Li2FeP4O12 (space group C2) was studied in HSE06 hybrid DFT, where its conventional cell volume (38 atoms) equals 424.1 Å³. Within DFT (PBEsol), Ba2Mn3As2O2 (space group I4/mmm) (remark: not the ground state) is found to have a conventional cell volume (18 atoms) of 311.9 Å³. Within r2SCAN+rVV10, In2P2Zn (space group P-6m2) is found to have a conventional cell volume (Z = 1) of 135.8 Å³ and a volume per atom of 27.15 Å³. Within DFT (PBEsol), Pb6CdTe7 (space group I4/mmm) is found to have a conventional cell volume of 908.7 Å³ and a number of atoms in the cell of 28. Within MACE-MPA-0 (machine-learned potential), CdHgSe3Zn (space group P3m1) is found to have a conventional cell volume of 169.4 Å³ and a number of formula units Z of 1. Pb3Tm4O9 (space group R3) was studied in r2SCAN meta-GGA, where its conventional cell volume (hexagonal axes) equals 750.2 Å³, its number of formula units Z equals 3 and its volume per atom equals 15.63 Å³. Within DFT (PBEsol), AgAl2CuNi4 (space group Cmmm) is found to have a conventional cell volume (Z = 2) of 190.8 Å³. Within DFT (PBEsol), CCr2 (space group I4/mcm) is found to have a conventional cell volume of 104.7 Å³ and a number of atoms in the cell of 12. Within r2SCAN+rVV10, MoO5Zr (space group P21/c) is found to have a conventional cell volume (Z = 4) of 341.3 Å³. B6Cr2U (space group Immm) was studied in r2SCAN meta-GGA, where its conventional cell volume (18 atoms) equals 161.8 Å³. Within DFT (PBEsol), CdCu2O3 (space group P3m1) is found to have a conventional cell volume of 150.7 Å³, a number of formula units Z of 2 and a volume per atom of 12.56 Å³. Within rigid-ion Morse (force field), Ge3O8Sn (space group Cmmm) is found to have a conventional cell volume of 240.2 Å³ and a number of formula units Z of 2. BaLaMgO6Sb (space group Pc) was studied in DFT (PBEsol), where its conventional cell volume (Z = 2) equals 261.0 Å³. Pd2S3 (space group R-3m) was studied in DFT-LDA, where its conventional cell volume (hexagonal axes, 15 atoms) equals 233.7 Å³. Within r2SCAN meta-GGA, AlGe3Nd3 (space group Cmcm) is found to have a conventional cell volume of 663.9 Å³ and a number of atoms in the cell of 28. Within PET-OMAD-S+D3(BJ) (machine-learned potential), zincblende CdS (space group F-43m) is found to have a conventional cell volume of 192.3 Å³ and a number of atoms in the cell of 8.